r2SCAN+rVV10 gives the lanthanum manganese selenide LaMnSe3 (P2_1/c) a K/μ of 2.31, a speed of sound (longitudinal) of 3.70 km s⁻¹, a transverse wave speed cT of 1.94 km s⁻¹, an average elastic wave velocity vm of 2.17 km s⁻¹, a Debye temperature of 217 K and a κph,min of 0.47 W/(m K).
DFT-r2SCAN predicts that a randomly substituted solid solution of SixNb1−xC (x = 0.933) (F-43m) has a mixing enthalpy of 80.0 meV atom⁻¹, a regular-solution interaction parameter of 2.571 eV per shared site, a total spin moment per atom of 0.03 μB/atom, a density ρ of 3.48 g/cm³ and a (V − V_Vegard)/V_Vegard of 0.5 %.
r2SCAN+rVV10 predicts that a neutral Ni interstitial in hexagonal perovskite Ba3CaRu2O9 (supercell of 30 atoms) (remark: not the ground state) has a theoretical widest gap in the density of states around EF of 0.425 eV and a theoretical HOMO-LUMO gap of 0.425 eV.
MVS predicts that KNa2YCl6 (R3) (-1.5% biaxial strain in the (0001) plane) has a theoretical Eg (direct) of 6.280 eV.
DFT-r2SCAN gives ScPdAg (P63/mmc) a formation energy from the elements of -0.59 eV atom⁻¹.
r2SCAN+U predicts that NiB2S4O16 (C2/c) has an effective mass of holes at 2° to the c-axis of 16 m₀.
r2SCAN+rVV10 gives the La-Mg-Bi compound LaMg2Bi2 (P-3m1) a formation energy from the elements of -0.64 eV atom⁻¹.
DFT-r2SCAN gives the lanthanum gold gallium silicide La2Au4Ga3Si (P-4m2) a D(EF) with spin-orbit interaction of 0.43 per eV per atom.
DFT-r2SCAN gives the Ca-Ir-Pt-Al compound Ca2IrPt3Al4 (P-4m2) an orbital-resolved DOS at EF for Ca 3d (eV⁻¹ per Ca atom) of 0.28, an orbital-resolved DOS at EF for Ir 5d (eV⁻¹ per Ir atom) of 0.22, an orbital-resolved DOS at EF for Pt 5d (eV⁻¹ per Pt atom) of 0.16 and an orbital-resolved DOS at EF for Al 3p (eV⁻¹ per Al atom) of 0.38.
HLE17 predicts that Mg4Pd3In (P4/mmm) has a density of states within about 0.2 eV of the Fermi energy of 0.310 states/eV per atom.
DFT-r2SCAN gives the yttrium copper gold oxide Y2CuAuO4 (P-6m2) a ΔE_hull of 95 meV atom⁻¹, a cohesive energy of the solid of 5.88 eV atom⁻¹, a density ρ of 6.56 g/cm³ and a heat of formation with spin-orbit effects included of -2.514 eV atom⁻¹.
DFT-r2SCAN predicts that the Mg-Pt-Cu compound Mg4PtCu (I422) has a bulk modulus of 73 GPa.
DFT-HSE06 gives the rubidium manganese phosphide RbMnP (P4/nmm) a theoretical Eg^dir of 1.94 eV.
LDA+U gives MgV2O3 (I4/mmm) a turn angle per unit length of the magnetic spiral by the generalized Bloch theorem (GBT) of 850 ° per nm.
DFT-r2SCAN gives Ca2MnRh2 (C2/c) a magnetic moment per atom of 0.00 μB/atom.
DFT (LDA) predicts that the titanium oxide Ti4O5 (I4/m) ((001) biaxial strain, ε = +1%) has a density of states within about 0.2 eV of the Fermi energy of 0.466 states/eV per atom.
DFT-r2SCAN gives the V-Mo-Mn compound V3MoMn2 (P4/mmm) (remark: may be wrong, to judge by measurements) a Néel temperature of 2060 K, a mean-field estimate of the ordering temperature of 3190 K, a Weiss temperature of -5140 K, a magnon bandwidth W of 902 meV and a speed of the fastest magnons of 180 km s⁻¹.
r2SCAN+rVV10 gives the lanthanum indium telluride La2InTe (Pmmm) a Vzz(In) of 12.0 ×10²¹ V/m², an indium electric field gradient (EFG) asymmetry parameter of 0.20, a magnitude of the In quadrupole coupling constant of 223 MHz, an In NQR frequency ν_NQR (highest line) of 37.1 MHz, a Vzz(Te) of 3.68 ×10²¹ V/m² and a tellurium electric field gradient (EFG) asymmetry parameter of 0.34.
r2SCAN+rVV10 predicts that AgBi8Cu7O8Se2S6 (Pm) has a magnetic moment per atom of 0.00 μB/atom.
DFT-r2SCAN gives the tantalum niobium vanadium oxide TaNb3V4O20 (Pm) an energy separation between the two highest valence bands of 0.01 eV.
DFT-r2SCAN gives P2SeS4 (I-4) a density ρ of 2.48 g/cm³, a formation energy with respect to competing phases of 53 meV atom⁻¹ and a cohesive energy of the solid of 3.16 eV atom⁻¹.
r2SCAN+rVV10 gives amorphous 90HfO₂-5GeO₂-5TeO₂ (mol%) (remark: a learned potential made the glass) a Cahill-Pohl minimum thermal conductivity at room temperature of 0.90 W/(m K), a Cahill-Pohl lower limit to the thermal conductivity at high T of 0.99 W/(m K), a longitudinal speed of sound of 4.57 km s⁻¹ and a transverse sound speed cT of 2.46 km s⁻¹.
HSE06+SOC gives conduction-band electrons in Cd4TeSe2S (I-42m) a thermopower S with 1e+18 carriers/cm³ at 900 K of -372 μV/K, a thermopower S with 1e+19 carriers/cm³ at 900 K of -188 μV/K and a thermopower S with 1e+20 carriers/cm³ at 900 K of -64 μV/K.
DFT-r2SCAN gives the La-Pt compound LaPt (Cmcm) an absorption cross section per unit volume of a small sphere in water from 400 to 700 nm of 14 μm²/μm³ and an absorption cross section per unit volume of a small sphere in water from 700 to 1350 nm of 11 μm²/μm³.
GFN1-xTB (tight binding) predicts that Ga2AsP (Cmmm) has a highest Γ-point phonon frequency of the simulation cell of 330.0 1/cm and a ΔH_mix relative to GaAs (P42/mnm) and GaP (P42/mnm) of -18.90 meV atom⁻¹.
DFT-r2SCAN gives the niobium palladium sulfide Nb2PdS5 (C2/m) an absorptance averaged over the solar spectrum in the opaque limit of 64 %, a light transmittance τv of a 10 nm layer of 46 %, a width of the hyperbolic region of 0.00 eV and an absorptive part ε2 of the interband dielectric function averaged from 800 to 2500 nm of 13.
DFT-r2SCAN predicts that PdSi/Cd2SeTe(110) has an areal energy density of the interface of 0.60 J/m^2.
r2SCAN+rVV10 and r2SCAN predicts that SeS (P212121) has a largest longitudinal component of the piezoelectric stress tensor in any direction of 0.02 C m⁻², a piezoelectric coefficient d33 maximized over crystal orientation of 1.3 pC/N, a maximum shear piezoelectric charge constant of 4.4 pC/N, a magnitude of the hydrostatic piezoelectric coefficient dh of 0.0 pC/N, a max. longitudinal piezo voltage constant g of 20.8 mV m/N and a maximum k_t² of 0.0 %.
r2SCAN+U gives K2CrH2F8 (P2_1/c) a TC of 0.64 K, a mean-field estimate of the ordering temperature of 1.3 K, a Weiss temperature of 1.3 K, a magnon bandwidth W of 0.65 meV, a spin-wave stiffness of 0.95 meV Å² and an exchange stiffness of 0.00 pJ/m.
SCAN gives AlB2-type tantalum diboride a longitudinal sound speed of 6.86 km s⁻¹, a S-wave velocity VS of 4.00 km s⁻¹ and a Debye temperature of 632 K. As measured, it has a Debye temperature of 452 K (calorimetric, low-temperature heat capacity).
HSE06+SOC predicts that hole transport in AgCu2AsS4 (I-42m) has a maximum S²σ/τ at room temperature for abs(S) ≥ 100 μV/K of 12 ×10¹⁰ W/(m K² s).
DFT-r2SCAN predicts that the barium strontium copper germanide BaSrCuGe3 (Fmmm) has an average QTAIM charge of Ba of 1.24 e, an average QTAIM charge of Sr of 1.39 e, an average QTAIM charge of Cu of -0.31 e and an average QTAIM charge of Ge of -0.77 e.